{"compound": "LaNiPd", "space_group": "Immm", "method": "DFT (r2SCAN)", "E_above_hull [meV/atom]": 90, "cohesive energy [eV/atom]": 4.75, "DOS(E_F) [per eV per atom]": 0.68, "γ_bare [mJ/(mol K²)]": 4.77, "mass density [g cm⁻³]": 8.03}
{"compound": "ScHf5Zr6", "space_group": "Cmmm", "method": "DFT (r2SCAN)", "E_above_hull [meV/atom]": 101, "cohesive energy [eV/atom]": 5.75, "DOS(E_F) [per eV per atom]": 1.43, "γ_bare [mJ/(mol K²)]": 40.4, "mass density [g cm⁻³]": 8.93, "formation energy per atom including spin-orbit coupling [eV/atom]": 0.074}
{"compound": "MnPd6Ga3", "space_group": "P2_1/m", "method": "DFT (r2SCAN)", "E_above_hull [meV/atom]": 54, "cohesive energy [eV/atom]": 4.21, "DOS(E_F) [per eV per atom]": 0.32, "γ_bare [mJ/(mol K²)]": 7.5, "mass density [g cm⁻³]": 10.19}
{"compound": "Ti4CuZnC2", "space_group": "P-6m2", "method": "DFT (r2SCAN)", "E_above_hull [meV/atom]": 106, "cohesive energy [eV/atom]": 5.46, "DOS(E_F) [per eV per atom]": 0.56, "γ_bare [mJ/(mol K²)]": 10.56, "mass density [g cm⁻³]": 5.38}
{"compound": "Mn4Cu2Ga2N", "space_group": "P4/mmm", "method": "DFT (r2SCAN)", "E_above_hull [meV/atom]": 38, "cohesive energy [eV/atom]": 3.73, "DOS(E_F) [per eV per atom]": 0.37, "γ_bare [mJ/(mol K²)]": 7.74, "mass density [g cm⁻³]": 7.22}
{"compound": "AuGeS", "space_group": "Pmn21", "method": "DFT (r2SCAN)", "E_above_hull [meV/atom]": 69, "cohesive energy [eV/atom]": 3.55, "DOS(E_F) [per eV per atom]": 0.37, "γ_bare [mJ/(mol K²)]": 2.64, "mass density [g cm⁻³]": 8.26, "formation energy per atom including spin-orbit coupling [eV/atom]": -0.141}
{"compound": "LaMg2Ni9", "space_group": "R-3m", "method": "DFT (r2SCAN)", "E_above_hull [meV/atom]": 8, "cohesive energy [eV/atom]": 4.30, "DOS(E_F) [per eV per atom]": 0.67, "γ_bare [mJ/(mol K²)]": 19.0, "mass density [g cm⁻³]": 7.39, "observed": "density 7.11 g/cm³"}
{"compound": "V2Ru5SiB2", "space_group": "P4/mbm", "method": "DFT (r2SCAN)", "E_above_hull [meV/atom]": 0.0, "cohesive energy [eV/atom]": 6.32, "DOS(E_F) [per eV per atom]": 0.33, "γ_bare [mJ/(mol K²)]": 7.8, "mass density [g cm⁻³]": 9.21}
{"compound": "Sc4Pt3Ag", "space_group": "R-3m", "method": "DFT (r2SCAN)", "E_above_hull [meV/atom]": 5, "cohesive energy [eV/atom]": 5.57, "DOS(E_F) [per eV per atom]": 0.60, "γ_bare [mJ/(mol K²)]": 11.28, "mass density [g cm⁻³]": 9.98, "formation energy per atom including spin-orbit coupling [eV/atom]": -1.054}
{"compound": "BaPd2Ge2", "space_group": "I4/mmm", "method": "DFT (r2SCAN)", "E_above_hull [meV/atom]": 29, "cohesive energy [eV/atom]": 4.29, "DOS(E_F) [per eV per atom]": 0.55, "γ_bare [mJ/(mol K²)]": 6.45, "mass density [g cm⁻³]": 7.39}
{"compound": "La3Au3Zn8", "space_group": "C2/m", "method": "DFT (r2SCAN)", "E_above_hull [meV/atom]": 14, "cohesive energy [eV/atom]": 2.94, "DOS(E_F) [per eV per atom]": 0.48, "γ_bare [mJ/(mol K²)]": 16.0, "mass density [g cm⁻³]": 9.22, "formation energy per atom including spin-orbit coupling [eV/atom]": -0.539}
{"compound": "CaPd9Bi2", "space_group": "P4/mmm", "method": "DFT (r2SCAN)", "E_above_hull [meV/atom]": 13, "cohesive energy [eV/atom]": 3.97, "DOS(E_F) [per eV per atom]": 0.26, "γ_bare [mJ/(mol K²)]": 7.3, "mass density [g cm⁻³]": 11.43, "formation energy per atom including spin-orbit coupling [eV/atom]": -0.305}
{"compound": "Nb2MoS6", "space_group": "C2/m", "method": "r2SCAN+rVV10", "E_above_hull [meV/atom]": 95, "cohesive energy [eV/atom]": 5.28, "DOS(E_F) [per eV per atom]": 0.30, "γ_bare [mJ/(mol K²)]": 6.30, "mass density [g cm⁻³]": 4.48}
{"compound": "Hf5TaRu4", "space_group": "P4/mmm", "method": "DFT (r2SCAN)", "E_above_hull [meV/atom]": 29, "cohesive energy [eV/atom]": 7.16, "DOS(E_F) [per eV per atom]": 0.39, "γ_bare [mJ/(mol K²)]": 9.3, "mass density [g cm⁻³]": 14.05, "formation energy per atom including spin-orbit coupling [eV/atom]": -0.672}
{"compound": "Ni7Si8", "space_group": "P2/m", "method": "DFT (r2SCAN)", "E_above_hull [meV/atom]": 50, "cohesive energy [eV/atom]": 5.06, "DOS(E_F) [per eV per atom]": 0.31, "γ_bare [mJ/(mol K²)]": 10.8, "mass density [g cm⁻³]": 5.76}
{"compound": "CuPtTe4", "space_group": "P2/m", "method": "r2SCAN+rVV10", "E_above_hull [meV/atom]": 20, "cohesive energy [eV/atom]": 3.59, "DOS(E_F) [per eV per atom]": 0.49, "γ_bare [mJ/(mol K²)]": 6.96, "mass density [g cm⁻³]": 8.77, "formation energy per atom including spin-orbit coupling [eV/atom]": -0.204}
{"compound": "TbCoSi", "space_group": "P4/nmm", "method": "DFT (r2SCAN)", "E_above_hull [meV/atom]": 0.0, "DOS(E_F) [per eV per atom]": 0.41, "γ_bare [mJ/(mol K²)]": 2.91, "mass density [g cm⁻³]": 7.74, "total magnetic moment μ_tot excluding 4f electrons [μB per formula unit]": 0.00}
{"compound": "Ti2CoB2", "space_group": "P4/mbm", "method": "DFT (r2SCAN)", "E_above_hull [meV/atom]": 45, "cohesive energy [eV/atom]": 6.08, "DOS(E_F) [per eV per atom]": 0.39, "γ_bare [mJ/(mol K²)]": 4.60, "mass density [g cm⁻³]": 5.63}
{"compound": "FeCu3Al4", "space_group": "P4/mmm", "method": "DFT (r2SCAN)", "E_above_hull [meV/atom]": 27, "cohesive energy [eV/atom]": 4.06, "DOS(E_F) [per eV per atom]": 0.20, "γ_bare [mJ/(mol K²)]": 3.76, "mass density [g cm⁻³]": 5.84}
{"compound": "SrMgAg2In2", "space_group": "P-3m1", "method": "DFT (r2SCAN)", "E_above_hull [meV/atom]": 64, "cohesive energy [eV/atom]": 2.67, "DOS(E_F) [per eV per atom]": 0.40, "γ_bare [mJ/(mol K²)]": 5.64, "mass density [g cm⁻³]": 6.18}
{"compound": "PtAsTe4", "space_group": "C2/m", "method": "r2SCAN+rVV10", "E_above_hull [meV/atom]": 85, "cohesive energy [eV/atom]": 3.37, "DOS(E_F) [per eV per atom]": 0.40, "γ_bare [mJ/(mol K²)]": 5.70, "mass density [g cm⁻³]": 8.25, "formation energy per atom including spin-orbit coupling [eV/atom]": -0.158}
{"compound": "MgAg3Zn4", "space_group": "Immm", "method": "DFT (r2SCAN)", "E_above_hull [meV/atom]": 35, "cohesive energy [eV/atom]": 2.09, "DOS(E_F) [per eV per atom]": 0.25, "γ_bare [mJ/(mol K²)]": 4.80, "mass density [g cm⁻³]": 8.03}
{"compound": "Mo3Cr3Ga2", "space_group": "R32", "method": "DFT (r2SCAN)", "E_above_hull [meV/atom]": 130, "cohesive energy [eV/atom]": 4.13, "DOS(E_F) [per eV per atom]": 0.54, "γ_bare [mJ/(mol K²)]": 10.08, "mass density [g cm⁻³]": 8.75}
{"compound": "NiPd2Te6", "space_group": "C2/m", "method": "r2SCAN+rVV10", "E_above_hull [meV/atom]": 6, "cohesive energy [eV/atom]": 3.51, "DOS(E_F) [per eV per atom]": 0.47, "γ_bare [mJ/(mol K²)]": 9.99, "mass density [g cm⁻³]": 8.01, "formation energy per atom including spin-orbit coupling [eV/atom]": -0.304}